Simulation summary

r²SCAN+rVV10 predicts that cubic iridium(110) grown on tetragonal tin dioxide (110), fit 2 has a shortest distance across of 2.05 Å and an interface dipole of -1.33 eV.
r²SCAN+rVV10 gives tetragonal titanium aluminide (110) grown on rhombohedral thallium bismuth telluride (10-14) a shortest distance across of 2.67 Å and an interface dipole of -0.08 eV.
r²SCAN+rVV10 predicts that orthorhombic zirconium disilicide (010) grown on monoclinic neodymium diselenide (100) has a shortest distance across of 2.64 Å.
r²SCAN+rVV10 gives orthorhombic zirconium disilicide (010) grown on orthorhombic AlGaN2(010) [wurtzite (10-10)], fit 2 a shortest distance across of 1.84 Å.
r²SCAN+rVV10 gives cubic TmIn3(100) grown on cubic calcium oxide (100) a shortest distance across of 2.16 Å and an interface dipole of 2.48 eV.
r²SCAN+rVV10 predicts that hexagonal Pt2Si3(0001) grown on tetragonal zirconium silicate (100) has a shortest distance across of 1.76 Å and an interface dipole of 0.40 eV.
r²SCAN+rVV10 predicts that tetragonal protactinium(110) grown on tetragonal BaCu2O2(100) has a shortest distance across of 2.19 Å and an interface dipole of 1.49 eV.
r²SCAN+rVV10 predicts that orthorhombic nickel monoboride (010) grown on cubic indium oxide (110) has a shortest distance across of 2.03 Å and an interface dipole of 0.55 eV.
r²SCAN+rVV10 gives Cmcm BaZnOS(010) on Fd-3m Ge(100) a shortest distance across of 2.55 Å.
r²SCAN+rVV10 gives hexagonal Ti2GaN(0001) grown on hexagonal CaIn2P2(0001) a shortest distance across of 2.80 Å and an interface dipole of 0.31 eV.
r²SCAN+rVV10 predicts that orthorhombic hafnium monosilicide (001) grown on silica(110) [I-42d] has a shortest distance across of 2.01 Å.
r²SCAN+rVV10 gives cubic aluminum arsenide (100) grown on tetragonal Ga2AsP(001) [zincblende (100)], fit 4 a shortest distance across of 2.37 Å and an interface dipole of -0.11 eV.
r²SCAN+rVV10 predicts that cubic yttrium dodecaboride (100) grown on tetragonal SrTiN2(001) has a shortest distance across of 1.46 Å and an interface dipole of 4.13 eV.
r²SCAN+rVV10 gives tetragonal titanium trialuminide (101) grown on orthorhombic phosphorus pentoxide (100) a shortest distance across of 2.10 Å and an interface dipole of 0.67 eV.
r²SCAN+rVV10 predicts that cubic PrCd(100) grown on cubic niobium iron antimonide (100) has a shortest distance across of 2.43 Å and an interface dipole of -0.61 eV.
r²SCAN+rVV10 predicts that Pm-3m YZn(110) on P63mc GaN(11-20) has a shortest distance across of 2.13 Å and an interface dipole of -0.928 eV.
r²SCAN+rVV10 gives tetragonal niobium arsenide (001) grown on hexagonal tantalum disilicide (0001) a shortest distance across of 2.58 Å.
r²SCAN+rVV10 gives I4/m Ti5Te4(110) on Ia-3 Gd2O3(110) a shortest distance across of 1.92 Å and an interface dipole of 2.12 eV.
r²SCAN+rVV10 predicts that I4/mmm WSi2(101) on F-43m AlSb(110) has a shortest distance across of 2.50 Å and an interface dipole of 0.980 eV.
r²SCAN+rVV10 gives cubic yttrium monoselenide (100) grown on tetragonal niobium arsenide (001) a shortest distance across of 2.57 Å.
r²SCAN+rVV10 gives cubic copper(100) grown on cubic gallium arsenide (100) a shortest distance across of 2.38 Å and an interface dipole of -1.11 eV.
r²SCAN+rVV10 gives cubic lithium(110) grown on orthorhombic strontium metatantalate (101) a shortest distance across of 1.84 Å and an interface dipole of 1.61 eV.
r²SCAN+rVV10 predicts that Pnma Ni2Si(100) on Ima2 Ca2Al2O5(110) has a shortest distance across of 1.88 Å and an interface dipole of 1.89 eV.
r²SCAN+rVV10 predicts that hexagonal tantalum diboride (0001) grown on 4H silicon carbide (0001)A has a shortest distance across of 2.29 Å and an interface dipole of 1.24 eV.